Calculations on Ag₂Al₅ (R-3m) with r²SCAN yield a resistivity rise at 300 K of 0.38 % per K, a resistivity at 77 K of 0.88 μΩ cm, a resistivity of 8nm wire along best of three axes at 300 K of 15 μΩ cm, a current weighted mean free path at 300 K of 14 nm, a Drude lifetime at 300 K of 11 fs and an electronic thermal conductivity by Wiedemann Franz at 300 K of 100 W/(m K).

With r²SCAN, we obtain for La₃Rh₂IrSn₃ (P-62m) a resistivity times mean free path along worst axis of 22.4 ×10⁻¹⁶ Ω m².

With r²SCAN, we obtain for Ca2PoF2 (I4/mmm) a field gradient Vzz (Ca) of 1.18 ×10²¹ V/m², a field gradient's asymmetry (Ca) of 0.00, a quadrupole coupling size (Ca) of 1.16 MHz, a highest NQR line (Ca) of 0.250 MHz, a field gradient Vzz (Po) of 1.99 ×10²¹ V/m² and a field gradient's asymmetry (Po) of 0.00.

With r²SCAN, we obtain for BeCdSi₂As₄ (I-4) (remark: signs depend on the cell's orientation) a piezoelectric stress coefficient (e14) of 0.07 C/m², a piezoelectric stress coefficient (e15) of -0.01 C/m², a piezoelectric stress coefficient (e31) of 0.03 C/m² and a piezoelectric stress coefficient (e36) of 0.14 C/m².

With MACE-MPA-0 (machine-learned potential), we obtain for Nb₃VC₃ (R3m) a volume of 11.9 Å³/atom.

Calculations on melt-quenched amorphous silicon boron oxide (Si₀.₉₁B₀.₀₉O₁.₉₅₅) with r²SCAN+rVV10 (remark: a learned potential made the glass; the cells have voids; this method failed its lab check; its conductivities tend to be low) yield a Allen-Feldman thermal conductivity at 300 K of 0.920 W/(m K) and a thermal diffusivity at 300 K of 0.569 mm²/s.

Calculations on antisite N on the Se sublattice in La₄N₂Se₃ (C2/c) (Wyckoff position 4e at (0, 0.4, 0.25)) with r²SCAN+rVV10 with HSE06 band edges yield a zero phonon line (electron capture at charge 0) of 1.68 eV, a relaxation energy (electron capture at charge 0) of 0.66 eV, a mean phonon energy (electron capture at charge 0) of 30 meV, a lower bound on the Huang Rhys factor (electron capture at charge 0) of 22.1, a classical barrier to nonradiative capture (electron capture at charge 0) of 0.39 eV and an emission peak if radiative (electron capture at charge 0) of 1.02 eV.

Calculations on RbSb₂ (C2/m) with r²SCAN+rVV10 (remark: without LO-TO splitting) yield a highest zone-center phonon frequency of 185 cm-1.